DFT results

Zn₃Ni₇ (C2/m), moments aligned ferromagnetically / optB86b-vdW / D(E) averaged from about 0.4 eV below to about 0.4 eV above EF 1.068 states/eV per atom / spin polarization near EF -23.57 % / largest single-site spin moment (m_max) 0.300 Bohr magnetons
GaLuC (P2₁/m) / DFT-PBEsol / D(E) averaged from about 0.4 eV below to about 0.4 eV above EF 0.129 states/eV per atom / Voigt–Reuss–Hill shear modulus 87.40 GPa / E_Hill 209.7 GPa / Poisson's ratio (Hill) 0.200 / polycrystalline longitudinal elastic wave velocity vl 4.899 km s⁻¹ / polycrystalline shear wave velocity 3.001 km s⁻¹
SnSi₂ (Pmna) / DFT-r2SCAN / D(E) averaged from about 0.4 eV below to about 0.4 eV above EF 0.099 states/eV per atom
Ir₆Ti₄LaCa (I4/mmm) / LDA (VWN) / D(E) averaged from about 0.4 eV below to about 0.4 eV above EF 0.618 states/eV per atom
Ir₉Ta₂Zr (P4/mmm), neutral vacant Ta site (VTa), supercell size: 24 atoms / r²SCAN+SOC / D(E) averaged from about 0.4 eV below to about 0.4 eV above EF 0.708 states/eV per atom
Pd₄Pt₂B (Fddd), Fe-on-Pd substitution (FePd), site fraction 1/16 / DFT-r2SCAN / D(E) averaged from about 0.4 eV below to about 0.4 eV above EF 0.737 states/eV per atom / spin polarization near EF -12.74 % / total magnetization of the cell 4.641 Bohr magnetons / largest single-site spin moment (m_max) 3.522 Bohr magnetons
BaLaIn4 (P6/mmm) / DFT-HSE06 (remark: doubtful: it relaxed to a cell whose proportions differ from the given one's by over 8%) / D(E) averaged from about 0.4 eV below to about 0.4 eV above EF 0.565 states/eV per atom / C11 90.40 GPa / C12 8.26 GPa / C13 39.99 GPa / C33 19.16 GPa / C44 26.00 GPa
Sc₃SiS₂ (C2/m) / OFR2 / D(E) averaged from about 0.4 eV below to about 0.4 eV above EF 0.323 states/eV per atom
GaFeMn₂ (P4/mmm), neutral He interstitial defect (Heᵢ), supercell size: 32 atoms / DFT-r2SCAN (remark: doubtful: it relaxed to a cell whose proportions differ from the given one's by over 8%) / D(E) averaged from about 0.4 eV below to about 0.4 eV above EF 0.618 states/eV per atom / spin polarization near EF -52.21 % / total magnetization of the cell 73.28 Bohr magnetons / largest single-site spin moment (m_max) 3.462 Bohr magnetons
Pd₁₆In₂Ti₉ (C2/m), dopants far apart / DFT-HSE06 / D(E) averaged from about 0.4 eV below to about 0.4 eV above EF 0.319 states/eV per atom
RhIr₉Nb₂ (P4/mmm), neutral vacant Rh site (VRh), supercell size: 48 atoms / DFT-r2SCAN / D(E) averaged from about 0.4 eV below to about 0.4 eV above EF 0.732 states/eV per atom
Ga₂ZnCuRh₄ (I4mm) / DFT-PBEsol / D(E) averaged from about 0.4 eV below to about 0.4 eV above EF 0.623 states/eV per atom / energy difference ΔE with respect to the P4/mmm arrangement having 100% dissimilar-atom pairs 15.72 meV atom⁻¹
MoTa₂Si₂C₅ (P3m1), Al-on-Si substitution (AlSi) (site 1 of 2), site fraction 1/8 / DFT-HSE06 / D(E) averaged from about 0.4 eV below to about 0.4 eV above EF 0.312 states/eV per atom
Sb4SeTe5 (Imm2), neutral Se-on-Te antisite (site 4 of 5), 30-atom cell / DFT (LDA) (remark: doubtful: the cells may differ in a second way, such as a distortion that only some of them made, so their differences needn't come from the stated change) / D(E) averaged from about 0.4 eV below to about 0.4 eV above EF 0.542 states/eV per atom
NiCu₅Pt₂ (I4/mmm) / PBEsol+SOC / D(E) averaged from about 0.4 eV below to about 0.4 eV above EF 0.870 states/eV per atom
HfTi₆SiC₄ (P6̄m2), same cell size and shape as Ti₆AlSiC₄ / vdW-DF2 / D(E) averaged from about 0.4 eV below to about 0.4 eV above EF 0.490 states/eV per atom